Calculated properties

[HISS] HgCd5S2Te4 (#156): computed smallest direct gap = 1.039 eV
[HSE06] U3Rb4O10 (#65): computed minimum direct energy gap = 2.84 eV
[r²SCAN] CoWP (#62): cell volume per atom = 11.9 A^3/atom
[r²SCAN] SnPt4 (#87): plasma energy ħω_p = 5.04 eV, √⟨v_F²⟩ = 5.04 ×10⁵ m/s, ρ_0λ product = 10.6 ×10⁻¹⁶ Ω m², smallest intraband plasma frequency = 4.79 eV, ħω_p (max) = 5.16 eV, electrical resistivity times electron mean free path (ρ·λ) for transport along the best axis = 10.4 ×10⁻¹⁶ Ω m²
[Boltzmann equation in r2SCAN] PtNiO3 (#14): relative coherence contribution to the lattice thermal conductivity at 300 K (BTE, r2SCAN) = 1.02 %, average relative linewidth ⟨Γ/ω⟩ at 300 K from the r2SCAN phonon Boltzmann equation = 0.75 %
[r2SCAN+DMFT at 600 K with a fixed double counting] Cr2CN (#194), double counting: fixed, bands: r2scan, kelvin: 600: smaller of the magnetic-ion shares of the valence and conduction band edge states in DMFT, taken as 0 when no gap exists or a wide band sets it = 0.00 %
[r2SCAN+U] RbCeSn2Cl8 (C2/m): on-site magnetic moment m_Ce = 0.99 μB
[an optimally tuned hybrid (PBE-based, with a spin-orbit correction)] beryllium iodide (#72): computed E_g,dir − E_g,fund (OT hybrid functional) = 0.08 eV